Simulation summary

The Cu<sub>i</sub> defect in low quartz (SiO<sub>2</sub>) was studied in HSE06, where its net spin magnetic moment m<sub>s</sub> at defect charge +2 equals 1 μB and its net spin magnetic moment m<sub>s</sub> at defect charge +1 equals 0 μB.
N on Se's site next to N on Se's site in zinc-blende ZnSe [F-43m] was studied in HSE06 (remark: the host may rearrange around N_Se–N_Se(+2)), where its net spin magnetic moment m<sub>s</sub> at defect charge +2 equals 0 μB.
Within HSE06, the V<sub>B</sub> defect in h-BN [P6<sub>3</sub>/mmc] (remark: v_B(-3) may not be converged; v_B can rearrange into a lower defect) is found to have a net spin magnetic moment m<sub>s</sub> at defect charge -3 of 0 μB.
Within HSE06, Ti on Si's site in 4H-SiC [P63mc] is found to have a net spin magnetic moment m<sub>s</sub> at defect charge 0 of 0 μB and a net spin magnetic moment m<sub>s</sub> at defect charge -1 of 1 μB.
Interstitial H next to interstitial H in zinc-blende GaAs [F-43m] was studied in HSE06, where its net spin magnetic moment m<sub>s</sub> at defect charge 0 equals 0 μB.
Zr on La's site next to interstitial H in hexagonal La2O3 [P-3m1] was studied in HSE06, where its net spin magnetic moment m<sub>s</sub> at defect charge +2 equals 0 μB, its net spin magnetic moment m<sub>s</sub> at defect charge 0 equals 0 μB and its net spin magnetic moment m<sub>s</sub> at defect charge -2 equals 0 μB.
The Zr<sub>Sc</sub> defect in cubic Sc<sub>2</sub>O<sub>3</sub> was studied in HSE06, where its net spin magnetic moment m<sub>s</sub> at defect charge +1 equals 0 μB and its net spin magnetic moment m<sub>s</sub> at defect charge -1 equals 0 μB.
Within HSE06, the C<sub>O</sub> defect in baddeleyite (ZrO<sub>2</sub>) (remark: the host may rearrange around C_O(+4)) is found to have a net spin magnetic moment m<sub>s</sub> at defect charge +4 of 0 μB.
B on Si's site next to interstitial Na in diamond cubic Si [Fd-3m] was studied in HSE06, where its net spin magnetic moment m<sub>s</sub> at defect charge 0 equals 0 μB.
Within HSE06, H<sub>i</sub>–W<sub>In</sub> in monoclinic InGaZnO<sub>4</sub> [P2/m] (an ordered alloy) is found to have a net spin magnetic moment m<sub>s</sub> at defect charge +3 of 1 μB and a net spin magnetic moment m<sub>s</sub> at defect charge +2 of 2 μB.
O<sub>i</sub>–S<sub>O</sub> in monoclinic HfO<sub>2</sub> [P2<sub>1</sub>/c] was studied in HSE06 (remark: S_O–O_i(+4) has rearranged away from the named sites), where its net spin magnetic moment m<sub>s</sub> at defect charge +4 equals 0 μB.
Mg<sub>Al</sub>–F<sub>O</sub> in rhombohedral LaAlO<sub>3</sub> [R-3c] was studied in HSE06 (remark: a level of F_O–Mg_Al may be missing), where its net spin magnetic moment m<sub>s</sub> at defect charge +2 equals 2 μB, its net spin magnetic moment m<sub>s</sub> at defect charge +1 equals 1 μB and its net spin magnetic moment m<sub>s</sub> at defect charge 0 equals 0 μB.
Within HSE06, Al<sub>Si</sub>–Al<sub>Si</sub> in tetragonal ZrSiO<sub>4</sub> [I4<sub>1</sub>/amd] is found to have a net spin magnetic moment m<sub>s</sub> at defect charge 0 of 0 μB and a net spin magnetic moment m<sub>s</sub> at defect charge -2 of 0 μB.
Within HSE06, H<sub>i</sub>–Y<sub>Hf</sub> in HfZrO<sub>4</sub> [Pc] (an ordered alloy) is found to have a net spin magnetic moment m<sub>s</sub> at defect charge +1 of 1 μB, a net spin magnetic moment m<sub>s</sub> at defect charge 0 of 0 μB and a net spin magnetic moment m<sub>s</sub> at defect charge -2 of 0 μB.
Ca<sub>Al</sub>–Ca<sub>Al</sub> in AlN was studied in HSE06, where its net spin magnetic moment m<sub>s</sub> at defect charge 0 equals 2 μB, its net spin magnetic moment m<sub>s</sub> at defect charge -1 equals 1 μB and its net spin magnetic moment m<sub>s</sub> at defect charge -2 equals 0 μB.
V<sub>S</sub>–V<sub>Mo</sub> in molybdenite (MoS<sub>2</sub>) [P6<sub>3</sub>/mmc] was studied in HSE06, where its net spin magnetic moment m<sub>s</sub> at defect charge 0 equals 0 μB.
Within HSE06, Ti<sub>Hf</sub>–B<sub>Si</sub> in hafnon (HfSiO<sub>4</sub>) (remark: the host may rearrange around B_Si–Ti_Hf(+2)) is found to have a net spin magnetic moment m<sub>s</sub> at defect charge +2 of 3 μB.
Within HSE06, Sn<sub>Ga</sub>–O<sub>N</sub> in GaN is found to have a net spin magnetic moment m<sub>s</sub> at defect charge +2 of 0 μB and a net spin magnetic moment m<sub>s</sub> at defect charge 0 of 0 μB.
S<sub>O</sub>–F<sub>O</sub> in monoclinic Ga<sub>2</sub>O<sub>3</sub> was studied in HSE06 (remark: the host may rearrange around F_O–S_O(+5); F_O–S_O(+5) may not be converged), where its net spin magnetic moment m<sub>s</sub> at defect charge +5 equals 0 μB.
B on Mg's site next to B on Mg's site in MgO [Fm-3m] was studied in HSE06, where its net spin magnetic moment m<sub>s</sub> at defect charge +2 equals 0 μB, its net spin magnetic moment m<sub>s</sub> at defect charge 0 equals 0 μB and its net spin magnetic moment m<sub>s</sub> at defect charge -1 equals 1 μB.
The Y<sub>Ge</sub> defect in alpha-quartz GeO<sub>2</sub> [P3<sub>1</sub>21] was studied in HSE06 (remark: Y_Ge can rearrange into a lower defect), where its net spin magnetic moment m<sub>s</sub> at defect charge 0 equals 1 μB and its net spin magnetic moment m<sub>s</sub> at defect charge -1 equals 0 μB.
V<sub>Si</sub>–P<sub>Ge</sub> in zinc-blende SiGe (an ordered alloy) was studied in HSE06, where its net spin magnetic moment m<sub>s</sub> at defect charge +1 equals 0 μB, its net spin magnetic moment m<sub>s</sub> at defect charge 0 equals 1 μB and its net spin magnetic moment m<sub>s</sub> at defect charge -2 equals 1 μB.
Within HSE06, V<sub>Sn</sub>–V<sub>O</sub> in romarchite (SnO) is found to have a net spin magnetic moment m<sub>s</sub> at defect charge 0 of 0 μB.
Zn<sub>In</sub>–Zn<sub>In</sub> in InP was studied in HSE06, where its net spin magnetic moment m<sub>s</sub> at defect charge -2 equals 0 μB.
Within HSE06, the Nb<sub>Sn</sub> defect in rutile SnO<sub>2</sub> is found to have a net spin magnetic moment m<sub>s</sub> at defect charge +1 of 0 μB.
Mg on Al's site next to N on O's site in α-Al2O3 [R-3c] was studied in HSE06 (remark: Mg_Al–N_O(+4) can rearrange into a lower defect; Mg_Al–N_O(+4) may not be converged), where its net spin magnetic moment m<sub>s</sub> at defect charge +4 equals 0 μB.
Within HSE06, W<sub>In</sub>–Ga<sub>In</sub> in bixbyite In<sub>2</sub>O<sub>3</sub> [Ia-3] is found to have a net spin magnetic moment m<sub>s</sub> at defect charge +3 of 0 μB.
Within HSE06, Mg<sub>Ti</sub>–F<sub>O</sub> in anatase (TiO<sub>2</sub>) is found to have a net spin magnetic moment m<sub>s</sub> at defect charge -1 of 0 μB.
V<sub>O</sub>–V<sub>Cu</sub> in cuprite Cu<sub>2</sub>O was studied in HSE06, where its net spin magnetic moment m<sub>s</sub> at defect charge 0 equals 1 μB and its net spin magnetic moment m<sub>s</sub> at defect charge -1 equals 0 μB.